{"compound": "LiSrAs (lithium strontium arsenide)", "space_group": "Pnma", "method": "r²SCAN", "rms displacement of Li along the a axis at 298 K [Å]": 0.157, "rms displacement u_rms of Li along [010] at T = 298 K [Å]": 0.121, "u_rms,∥c(Li, 298 K) [Å]": 0.131, "rms displacement of Sr along the a axis at 298 K [Å]": 0.097, "rms displacement u_rms of Sr along [010] at T = 298 K [Å]": 0.100, "u_rms,∥c(Sr, 298 K) [Å]": 0.113}
{"compound": "beta-TiLi₂O₃", "space_group": "C2/c", "method": "r²SCAN", "rms displacement of Li along the a axis at 298 K [Å]": 0.122, "rms displacement u_rms of Li along [010] at T = 298 K [Å]": 0.128, "u_rms,∥c(Li, 298 K) [Å]": 0.117, "rms displacement of Ti along the a axis at 298 K [Å]": 0.072, "rms displacement u_rms of Ti along [010] at T = 298 K [Å]": 0.074, "u_rms,∥c(Ti, 298 K) [Å]": 0.091}